Simulation summary

When L1₁-ordered PtCu (+4.5% uniaxial deformation along [0001]) is calculated with PBE, the Fermi-surface average of vF is 7.822 10⁵ m/s and the total energy per atom referenced to zero strain is 18.54 meV atom⁻¹.
When ordered Zr0.5Hf0.5N (#187) is calculated with PBE (remark: doubtful), the Fermi-surface average of vF is 4.744 10⁵ m/s.